1. orthorhombic LiVPO (space group No. 51): PBEsol conventional cell volume 104.7 Å³, number of formula units Z 2, volume per atom 13.09 Å³